Compound & Space group & Theory & Result \\
\hline
Na4BaP2 & R-3m & the RPA on formation and cohesion (on PBEsol's orbitals) & cohesive energy by the RPA 2.43 eV per atom; formation energy by the RPA -0.64 eV per atom \\
Sr2CaAs2 & Cmc21 & the RPA on formation and cohesion (on PBEsol's orbitals) & cohesive energy by the RPA 3.28 eV per atom \\
Li2MgSn & F-43m & the RPA on formation and cohesion (on PBEsol's orbitals) & cohesive energy by the RPA 2.26 eV per atom \\
L12 zirconium trialuminide & - & the RPA on formation and cohesion (on PBEsol's orbitals) & cohesive energy by the RPA 4.39 eV per atom \\
B20 cobalt monosilicide & - & the RPA on formation and cohesion (on PBEsol's orbitals) & cohesive energy by the RPA 4.82 eV per atom \\